r2SCAN gives the Ca_Cu–Cu_Ca double antisite in Pt₂CuCa₇O₁₂ (space group C2) (charge: 0) an antisite pair formation energy (nearby sites) of -0.09 eV.
r2SCAN predicts that the Co_Ru–Ru_Co double antisite in RuCo (space group Pmma) (charge: 0) has an antisite pair formation energy (nearby sites) of -0.10 eV.
r²SCAN+rVV10 predicts that the Ba_Sn–Sn_Ba double antisite in SnBaS₂ (space group P2₁/c) (charge: 0) has an antisite pair formation energy (nearby sites) of 1.08 eV.